At the r2SCAN with HSE06 band edges level, a fluorine-for-oxygen substitution ($\mathrm{F_{O}}$) in orthorhombic silver metasilicate (Ag$_{2}$SiO$_{3}$) (#19) (Wyckoff position 4a at (0.1, 0.94, 0.96), chemical potentials set by the host's decomposition phases) (remark: further charges may be stable) shows a charge-state +1 formation energy (E$_{F}$ at the VB maximum) of -0.03 eV and a charge-state 0 formation energy (E$_{F}$ at the VB maximum) of 1.90 eV.
According to r2SCAN with HSE06 band edges, a magnesium-for-yttrium substitution ($\mathrm{Mg_{Y}}$) in YAG (YAG) (#230) (at the defect's most favorable μ limit) (remark: further charges may be stable) has a charge-state +1 formation energy (E$_{F}$ at the VB maximum) of 2.15 eV, a charge-state 0 formation energy (E$_{F}$ at the VB maximum) of 2.29 eV and a charge-state -1 formation energy (E$_{F}$ at the VB maximum) of 3.92 eV.
According to r2SCAN with HSE06 band edges, a hydrogen interstitial ($\mathrm{H_{i}}$) in triclinic magnesium pyrosulfate (MgS$_{2}$O$_{7}$) (#2) (at the defect's most favorable μ limit) has a charge-state +1 formation energy (E$_{F}$ at the VB maximum) of -1.72 eV and a charge-state -1 formation energy (E$_{F}$ at the VB maximum) of 4.98 eV.
At the r2SCAN with HSE06 band edges level, an oxygen-for-sulfur substitution ($\mathrm{O_{S}}$) in orthorhombic IrSbS (#61) (at the defect's most favorable μ limit) (remark: further charges may be stable) shows a charge-state 0 formation energy (E$_{F}$ at the VB maximum) of 1.13 eV and a charge-state -2 formation energy (E$_{F}$ at the VB maximum) of 5.30 eV.
According to r2SCAN with HSE06 band edges, a carbon-for-oxygen substitution ($\mathrm{C_{O}}$) in rhombohedral indium oxide (at the defect's most favorable μ limit) (remark: further charges may be stable) has a charge-state +4 formation energy (E$_{F}$ at the VB maximum) of -4.55 eV, a charge-state +3 formation energy (E$_{F}$ at the VB maximum) of -2.59 eV, a charge-state 0 formation energy (E$_{F}$ at the VB maximum) of 5.00 eV, a charge-state -1 formation energy (E$_{F}$ at the VB maximum) of 7.58 eV and a charge-state -2 formation energy (E$_{F}$ at the VB maximum) of 11.22 eV.
At the r2SCAN+rVV10 with HSE06 band edges level, Ag vacancy in chalcopyrite AgInSe2 (I-42d) (in the growth that favours it most) shows a charge-state 0 formation energy (E$_{F}$ at the VB maximum) of 0.72 eV and a charge-state -1 formation energy (E$_{F}$ at the VB maximum) of 0.77 eV.
According to r2SCAN with HSE06 band edges, a manganese-for-platinum substitution ($\mathrm{Mn_{Pt}}$) in bismuth platinate pyrochlore (in equilibrium with the competing phases the host would decompose into) (remark: further charges may be stable) has a charge-state -2 formation energy (E$_{F}$ at the VB maximum) of 2.73 eV.
According to r2SCAN with HSE06 band edges, Ni vacancy in CuNiSbS3 (P212121) (in the growth that favours it most) has a charge-state +2 formation energy (E$_{F}$ at the VB maximum) of 1.85 eV, a charge-state -1 formation energy (E$_{F}$ at the VB maximum) of 2.42 eV and a charge-state -2 formation energy (E$_{F}$ at the VB maximum) of 2.64 eV.
At the r2SCAN+rVV10 with HSE06 band edges level, a vacant tin site ($\mathrm{Va_{Sn}}$) in stannite SnCdAg$_{2}$S$_{4}$ (at the defect's most favorable μ limit) (remark: further charges may be stable) shows a charge-state +3 formation energy (E$_{F}$ at the VB maximum) of 1.98 eV, a charge-state +2 formation energy (E$_{F}$ at the VB maximum) of 1.48 eV, a charge-state +1 formation energy (E$_{F}$ at the VB maximum) of 2.21 eV, a charge-state 0 formation energy (E$_{F}$ at the VB maximum) of 2.81 eV, a charge-state -1 formation energy (E$_{F}$ at the VB maximum) of 4.12 eV and a charge-state -2 formation energy (E$_{F}$ at the VB maximum) of 5.46 eV.
According to r2SCAN with HSE06 band edges, an oxygen self-interstitial ($\mathrm{O_{i}}$) in γ-magnesium orthosilicate (at the defect's most favorable μ limit) (remark: further charges may be stable) has a charge-state 0 formation energy (E$_{F}$ at the VB maximum) of 4.24 eV, a charge-state -1 formation energy (E$_{F}$ at the VB maximum) of 9.44 eV and a charge-state -2 formation energy (E$_{F}$ at the VB maximum) of 13.69 eV.
At the r2SCAN with HSE06 band edges level, a vacant oxygen site ($\mathrm{Va_{O}}$) in tetragonal TiZr$_{3}$Ba$_{4}$O$_{12}$ (#107) (2a (0, 0, -0.0), allowed μ$_{i}$ giving the lowest defect ΔH$_{f}$) (remark: further charges may be stable; By its imaginary polar vibration the perfect crystal would distort at 0 K, and these numbers are for the undistorted form) shows a charge-state +2 formation energy (E$_{F}$ at the VB maximum) of -6.63 eV, a charge-state +1 formation energy (E$_{F}$ at the VB maximum) of -2.83 eV and a charge-state 0 formation energy (E$_{F}$ at the VB maximum) of 1.17 eV.
At the r2SCAN with HSE06 band edges level, interstitial Rb in RbTiO(PO4) (Pna21) (in the growth that favours it most) (remark: further charges may be stable) shows a charge-state +1 formation energy (E$_{F}$ at the VB maximum) of -2.78 eV and a charge-state 0 formation energy (E$_{F}$ at the VB maximum) of 0.97 eV.
At the r2SCAN+rVV10 with HSE06 band edges level, Pr on Bi's site in BiCuO2 (P21/m) (in the growth that favours it most) shows a charge-state 0 formation energy (E$_{F}$ at the VB maximum) of 0.44 eV.
According to r2SCAN with HSE06 band edges, a vacant phosphorus site ($\mathrm{Va_{P}}$) in hexagonal In$_{2}$CaP$_{2}$ (#194) (at the defect's most favorable μ limit) has a charge-state +1 formation energy (E$_{F}$ at the VB maximum) of 1.43 eV, a charge-state 0 formation energy (E$_{F}$ at the VB maximum) of 1.67 eV, a charge-state -1 formation energy (E$_{F}$ at the VB maximum) of 2.10 eV, a charge-state -2 formation energy (E$_{F}$ at the VB maximum) of 3.01 eV and a charge-state -3 formation energy (E$_{F}$ at the VB maximum) of 4.06 eV.
At the r2SCAN with HSE06 band edges level, a nitrogen-for-oxygen substitution ($\mathrm{N_{O}}$) in trigonal barium zinc niobate (Ba$_{3}$ZnNb$_{2}$O$_{9}$) (#164) (6i site at (0.17, 0.83, 0.68), under the growth conditions most favorable for the defect) (remark: further charges may be stable) shows a charge-state 0 formation energy (E$_{F}$ at the VB maximum) of 2.59 eV and a charge-state -1 formation energy (E$_{F}$ at the VB maximum) of 4.26 eV.
According to r2SCAN with HSE06 band edges, a vacant indium site ($\mathrm{Va_{In}}$) in trigonal GaInCu$_{2}$O$_{4}$ (#164) (at the defect's most favorable μ limit) (remark: further charges may be stable) has a charge-state -2 formation energy (E$_{F}$ at the VB maximum) of 5.28 eV and a charge-state -3 formation energy (E$_{F}$ at the VB maximum) of 6.42 eV.
According to r2SCAN+rVV10 with HSE06 band edges, a vacant lithium site ($\mathrm{Va_{Li}}$) in hexagonal BaLiAs (#187) (at the defect's most favorable μ limit) (remark: further charges may be stable) has a charge-state +3 formation energy (E$_{F}$ at the VB maximum) of 0.94 eV, a charge-state +2 formation energy (E$_{F}$ at the VB maximum) of 1.17 eV, a charge-state +1 formation energy (E$_{F}$ at the VB maximum) of 1.90 eV and a charge-state -1 formation energy (E$_{F}$ at the VB maximum) of 1.25 eV.
According to r2SCAN with HSE06 band edges, Ti vacancy in Ti3GeO8 (C222) (site 4k at 0.25 0.25 0.75, in the growth that favours it most) has a charge-state -4 formation energy (E$_{F}$ at the VB maximum) of 13.08 eV.
At the r2SCAN with HSE06 band edges level, a vacant oxygen site ($\mathrm{Va_{O}}$) in monoclinic indium niobate (InNbO$_{4}$) (#12) (4i site at (0.13, 0, 0.99), under the growth conditions most favorable for the defect) shows a charge-state +2 formation energy (E$_{F}$ at the VB maximum) of -4.30 eV, a charge-state +1 formation energy (E$_{F}$ at the VB maximum) of -1.20 eV, a charge-state 0 formation energy (E$_{F}$ at the VB maximum) of 1.21 eV, a charge-state -1 formation energy (E$_{F}$ at the VB maximum) of 5.12 eV and a charge-state -2 formation energy (E$_{F}$ at the VB maximum) of 9.93 eV.
According to r2SCAN with HSE06 band edges, a Sm atom occupying a Mg lattice site in kieserite (MgSO4·H2O) (in the growth that favours it most) has a charge-state +1 formation energy (E$_{F}$ at the VB maximum) of -1.47 eV and a charge-state -1 formation energy (E$_{F}$ at the VB maximum) of 7.95 eV.
According to r2SCAN with HSE06 band edges, F on S's site in Cd3BeS4 (P-43m) (in the growth that favours it most) has a charge-state +1 formation energy (E$_{F}$ at the VB maximum) of -0.19 eV and a charge-state -1 formation energy (E$_{F}$ at the VB maximum) of 3.30 eV.
According to r2SCAN with HSE06 band edges, Se on P's site in HgP2 (P43212) (site 8b at 0.02 0.02 0.63, in the growth that favours it most) has a charge-state +1 formation energy (E$_{F}$ at the VB maximum) of -0.03 eV, a charge-state 0 formation energy (E$_{F}$ at the VB maximum) of 1.49 eV and a charge-state -1 formation energy (E$_{F}$ at the VB maximum) of 2.69 eV.
According to r2SCAN with HSE06 band edges, an aluminum self-interstitial ($\mathrm{Al_{i}}$) in monoclinic Al$_{6}$NaRb$_{2}$F$_{21}$ (#5) (at the defect's most favorable μ limit) (remark: By its imaginary polar vibration the perfect crystal would distort at 0 K, and these numbers are for the undistorted form) has a charge-state +1 formation energy (E$_{F}$ at the VB maximum) of -3.48 eV and a charge-state -1 formation energy (E$_{F}$ at the VB maximum) of 13.50 eV.
At the r2SCAN with HSE06 band edges level, a fluorine-for-oxygen substitution ($\mathrm{F_{O}}$) in hexagonal SnSrSi$_{3}$O$_{9}$ (#188) (crystallographic site 12l, frac. coords. 0.09 0.4 0.11, growth regime where the defect forms most easily) shows a charge-state +1 formation energy (E$_{F}$ at the VB maximum) of -1.95 eV, a charge-state 0 formation energy (E$_{F}$ at the VB maximum) of 2.75 eV and a charge-state -1 formation energy (E$_{F}$ at the VB maximum) of 7.04 eV.
At the r2SCAN with HSE06 band edges level, Mn on Li's site in LiTa3O8 (C2/c) (in the growth that favours it most) (remark: further charges may be stable) shows a charge-state +5 formation energy (E$_{F}$ at the VB maximum) of -9.38 eV, a charge-state +4 formation energy (E$_{F}$ at the VB maximum) of -9.03 eV, a charge-state +3 formation energy (E$_{F}$ at the VB maximum) of -8.65 eV, a charge-state +2 formation energy (E$_{F}$ at the VB maximum) of -6.77 eV and a charge-state +1 formation energy (E$_{F}$ at the VB maximum) of -4.39 eV.
At the r2SCAN with HSE06 band edges level, N on O's site in Sr3Sc2O6 (I4/mmm) (site 4e at 0 0 0.3, in the growth that favours it most) (remark: further charges may be stable) shows a charge-state +2 formation energy (E$_{F}$ at the VB maximum) of -0.13 eV, a charge-state +1 formation energy (E$_{F}$ at the VB maximum) of 1.03 eV, a charge-state 0 formation energy (E$_{F}$ at the VB maximum) of 2.14 eV and a charge-state -1 formation energy (E$_{F}$ at the VB maximum) of 3.74 eV.
According to r2SCAN with HSE06 band edges, a phosphorus-for-nitrogen substitution ($\mathrm{P_{N}}$) in beta-silicon nitride (Wyck. 6h, x/a = 0.33, y/b = 0.3, z/c = 0.25, allowed chemical potentials that minimize the defect's E$_{f}$) (remark: further charges may be stable) has a charge-state +4 formation energy (E$_{F}$ at the VB maximum) of 2.93 eV, a charge-state +3 formation energy (E$_{F}$ at the VB maximum) of 2.41 eV, a charge-state +2 formation energy (E$_{F}$ at the VB maximum) of 2.10 eV, a charge-state +1 formation energy (E$_{F}$ at the VB maximum) of 2.13 eV, a charge-state 0 formation energy (E$_{F}$ at the VB maximum) of 3.09 eV and a charge-state -1 formation energy (E$_{F}$ at the VB maximum) of 8.38 eV.
At the r2SCAN with HSE06 band edges level, a fluorine-for-sulfur substitution ($\mathrm{F_{S}}$) in monoclinic Al$_{2}$Ag$_{2}$SeS$_{3}$ (#5) (Wyckoff 4c, x = 0.25, y = 0.27, z = 0.7, in the chemical potential limit that most favors the defect) shows a charge-state +1 formation energy (E$_{F}$ at the VB maximum) of 0.09 eV and a charge-state -1 formation energy (E$_{F}$ at the VB maximum) of 4.29 eV.
At the r2SCAN with HSE06 band edges level, a lithium-for-zinc substitution ($\mathrm{Li_{Zn}}$) in monoclinic SrZn$_{2}$As$_{2}$O$_{8}$ (#14) (Wyckoff site 4e at 0.43, 0.07, 0.72, growth conditions giving the lowest defect formation energy) (remark: further charges may be stable) shows a charge-state +1 formation energy (E$_{F}$ at the VB maximum) of 1.47 eV, a charge-state 0 formation energy (E$_{F}$ at the VB maximum) of 1.58 eV and a charge-state -1 formation energy (E$_{F}$ at the VB maximum) of 3.43 eV.
At the r2SCAN with HSE06 band edges level, a nitrogen-for-oxygen substitution ($\mathrm{N_{O}}$) in clinoenstatite (magnesium metasilicate) (#14) (Wyckoff site 4e at 0.39, 0.22, 0.51, growth conditions giving the lowest defect formation energy) shows a charge-state +1 formation energy (E$_{F}$ at the VB maximum) of 1.36 eV, a charge-state 0 formation energy (E$_{F}$ at the VB maximum) of 2.21 eV and a charge-state -1 formation energy (E$_{F}$ at the VB maximum) of 5.06 eV.
At the r2SCAN with HSE06 band edges level, an aluminum-for-zinc substitution ($\mathrm{Al_{Zn}}$) in monoclinic Zn$_{2}$MgSe$_{3}$ (#9) (4a (0.0, 0.42, 0.0), allowed μ$_{i}$ giving the lowest defect ΔH$_{f}$) shows a charge-state +1 formation energy (E$_{F}$ at the VB maximum) of -1.77 eV, a charge-state 0 formation energy (E$_{F}$ at the VB maximum) of 0.98 eV and a charge-state -1 formation energy (E$_{F}$ at the VB maximum) of 4.44 eV.
At the r2SCAN with HSE06 band edges level, Sb on Ge's site in Be2Ge2AsP3 (C2) (in the growth that favours it most) shows a charge-state +1 formation energy (E$_{F}$ at the VB maximum) of 0.45 eV and a charge-state 0 formation energy (E$_{F}$ at the VB maximum) of 1.76 eV.